Within OFR2, RuRh4Ti5 in P4/mmm, #123 is found to have a volume per atom of 14.5 Å^3/atom. Within r²SCAN+rVV10, low-temperature germanium disulfide in Fdd2, #43 is found to have a bulk modulus K of 23 GPa. In the lab, GeS2 (amorphous) shows a bulk modulus of 13.5 GPa. Within r²SCAN, Y2Au2Si3 in Cmcm, #63 is found to have an unscreened Drude plasma energy of 2.85 eV, a lowest principal unscreened plasma frequency of 2.04 eV, an energy of the lowest plasmon mode of 15.27 eV, an absorptance averaged over the solar spectrum in the opaque limit of 46 %, a T_lum (film thickness 10 nm) of 21 % and a bandwidth of hyperbolic dispersion of 0.00 eV. Within r²SCAN+rVV10, C8H10N6O2 in P2_1/c, #14 is found to have an electron density-of-states effective mass of 22 m0, a CB effective density of states at room temperature of 2.6e+21 cm⁻³, an energy separation to the next conduction band of 0.00 eV, a hole effective mass of 4.6 m0, a hole DOS effective mass of 7.2 m0 and an effective valence band density of states (300 K) of 4.8e+20 cm⁻³. Within r²SCAN, TaFeRh6 in P4/mmm, #123 is found to have a shortest Rh–Rh bond length of 2.68 angstrom, a shortest Fe–Rh distance of 2.69 angstrom and a shortest Ta–Rh distance of 2.71 angstrom. Y6As2Te3Se in C2/m was studied in r²SCAN+rVV10, where its Y-4d N(EF) per eV per Y atom equals 0.59, its As-4s N(EF) per eV per As atom equals 0.005, its As-4p N(EF) per eV per As atom equals 0.062, its Te-5s N(EF) per eV per Te atom equals 0.005, its Te-5p N(EF) per eV per Te atom equals 0.076 and its Se-4p N(EF) per eV per Se atom equals 0.040. V5Mo2Cr2 in P-1 was studied in r²SCAN, where its inverse volume compressibility equals 129 GPa. Within HSE06 + SOC, GeIr2Se5 in P2/m is found to have a thermoelectric power of the undoped crystal at 900 K of -256 μV K⁻¹. Within r²SCAN, Zr2IrPd in P2_1/m, #11 is found to have a reflectance (λ = 450 nm) of 48 %, a reflectance (λ = 550 nm) of 52 %, a reflectance (λ = 633 nm) of 52 % and a reflectance (λ = 650 nm) of 53 %. P-type carriers in CdAlSbTe in R3m, #160 was studied in r²SCAN + SOC, where its S at carrier concentration 1e+18 cm⁻³ and T = 300 K equals 362 μV K⁻¹, its S at carrier concentration 1e+19 cm⁻³ and T = 300 K equals 189 μV K⁻¹, its S at carrier concentration 1e+20 cm⁻³ and T = 300 K equals 94 μV K⁻¹ and its S at carrier concentration 1e+21 cm⁻³ and T = 300 K equals 29 μV K⁻¹. Zn2Hf2BiSb in Imma, #74 was studied in r²SCAN, where its density equals 10.46 g cm⁻³, its average nearest-neighbour interatomic distance equals 2.821 angstrom, its lattice parameter a equals 6.130 angstrom, its cell parameter along the b axis equals 6.131 angstrom, its lattice parameter c equals 13.83 angstrom and its mean separation ⟨d⟩ between bismuth and its 9 closest neighbors equals 3.053 angstrom. Within r²SCAN, Y5SiS4 in I4/m, #87 (remark: metallic, and in good metals electrons carry most of the heat) is found to have a Wiedemann–Franz electronic thermal conductivity at room temperature of 37 W/mK, a K/μ of 1.58, a longitudinal speed of sound of 6.05 km/s, a speed of sound (transverse waves) of 3.54 km/s, a vm of 3.93 km/s, a T_Debye of 417 K and a minimum lattice thermal conductivity κ_min of 0.93 W/mK. Within r²SCAN+rVV10, BaZn2Bi2 in Pnma is found to have a Ba-5d N(EF) per eV per Ba atom of 0.018, a Zn-3d N(EF) per eV per Zn atom of 0.001, a Bi-6s N(EF) per eV per Bi atom of 0.002 and a Bi-6p N(EF) per eV per Bi atom of 0.029. Within vdW-DF3-opt2, Nb3Ru4In in R-3m, #166 is found to have a ΔEf of -0.21 eV per atom. Within r²SCAN, CaNbVIr2 in I-4m2 is found to have a Vzz(Ca) of 1.37 ×10²¹ V/m², a Ca-site field-gradient asymmetry parameter of 0.00, a magnitude of the Ca quadrupole coupling constant of 1.35 MHz, a highest-frequency Ca NQR line of 0.289 MHz, a Vzz(Nb) of 10.7 ×10²¹ V/m² and a Nb-site field-gradient asymmetry parameter of 0.00. the cubic germanium telluride (111)/aluminum antimonide (111)A interface, fit 4 was studied in r²SCAN+rVV10, where its work of separation per unit area equals 0.901 J/m^2, its shortest interatomic distance across the interface equals 2.64 angstrom and its potential step due to the interface dipole equals 0.629 eV. Within HSE06, CaYCuS3 in Cmcm is found to have a theoretical direct band gap of 2.46 eV and a theoretical band gap in the presence of spin-orbit coupling of 2.18 eV. Ca2YbBN3 in P4/mmm, #123 was studied in r²SCAN, where its magnitude of the spin contribution to the ytterbium magnetic moment in the presence of SOC equals 0.15 μ_B. orthorhombic copper germanium selenide in Imm2, #44 (-0.5% biaxial strain in the (001) plane) was studied in BEEF-vdW, where its electronic DOS in a window of about ±0.2 eV centered on the Fermi energy equals 0.176 states/eV per atom, its strain energy per atom equals 0.249 meV per atom and its mean biaxial stress (tension positive) equals -0.324 GPa. Within r²SCAN, YZrRu2 in Fm-3m, #225 is found to have an interband ε2 at 0.5 eV of 15, an interband ε2 at 0.75 eV of 14, an interband ε2 at 1 eV of 7.7, an interband ε2 at 1.25 eV of 20, an interband ε2 at 1.5 eV of 26 and an interband ε2 at 2 eV of 16. Within r²SCAN+rVV10, AgHg2InTe4 in P-42m is found to have a bulk modulus K of 44 GPa. RbNaZn2F6 in P4/mmm, #123 was studied in r²SCAN, where its E_hull equals 38 meV per atom, its cohesion energy equals 3.76 eV per atom and its density equals 4.44 g cm⁻³. Within r²SCAN+rVV10, KLaMgBr6 in P-31c is found to have an occupied Br 4p band centre relative to the VBM of -0.99 eV. C10H2N4O8Pb3 in C2/c, #15 was studied in r²SCAN+rVV10, where its modulus of elasticity in shear equals 12.7 GPa, its modulus of elasticity in tension equals 32.5 GPa, its Poisson ratio (ν) equals 0.28, its density equals 4.43 g cm⁻³, its inverse volume compressibility equals 21.2 GPa and its universal anisotropy factor AU equals 2.8. Europium incorporated on the barium sublattice in Ba2MgBi2 in Cmc2_1, #36 (site 4a at 0 0.03 0, in the growth that favours it most) was studied in r²SCAN+rVV10 with HSE06 band edges (remark: further charges may be stable), where its formation energy in the +1 charge state with the Fermi level at the valence band maximum equals 0.09 eV and its formation energy in the 0 charge state with the Fermi level at the valence band maximum equals 0.05 eV. NdBi2O4Cl in P4/mmm was studied in r²SCAN, where its average electron effective mass equals 0.30 m0. CaRhPdSn2 in P4/nmm, #129 was studied in r²SCAN, where its interband ε2 at 3 eV equals 6.6 and its interband ε2 at 5 eV equals 6.3. Within PET-OMat-S (machine-learned potential), ScGaCo2 in I4/mmm, #139 is found to have a volume per atom of 13.3 Å^3/atom. α-praseodymium metaborate was studied in HSE06 (remark: 4f levels left out), where its theoretical direct band gap equals 7.39 eV. Within Boltzmann equation in r²SCAN+rVV10, CaNpO4 in C2/m (remark: without scattering by spins) is found to have a κL,max/κL,min at room temperature (r2SCAN, BTE) of 1.64, a smallest principal value of the lattice thermal conductivity tensor at room temperature from the Boltzmann transport equation with r²SCAN of 8.06 W/mK and an average lattice thermal conductivity at room temperature (r2SCAN+rVV10) of 9.91 W/mK. Within r²SCAN, Ba2Sr3InAl5 in P-6m2, #187 is found to have a ΔEf of -0.33 eV per atom. Within PET-OMat-S (machine-learned potential), TiCo3Zn2 in P4/mmm, #123 is found to have a GH of 70.52 GPa, an E_Hill of 184.1 GPa, a c11 of 210.7 GPa, a c12 of 144.4 GPa, a c13 of 120.7 GPa and a c33 of 227.6 GPa.